Calculated properties

According to HSE06 + SOC, mobile holes (h⁺) in NaCdSb (sodium cadmium antimonide) (Pnma, #62) has a S (300 K, doping 1e+18 cm⁻³) of 376 μV K⁻¹, a S (300 K, doping 1e+19 cm⁻³) of 205 μV K⁻¹, a S (300 K, doping 1e+20 cm⁻³) of 93 μV K⁻¹ and a S (300 K, doping 1e+21 cm⁻³) of 23 μV K⁻¹.